Calculated properties

orthorhombic ZnNiCa [Imma, no. 74] | PBEsol+DMFT | Sommerfeld parameter γ 5.166 mJ/(mol K²)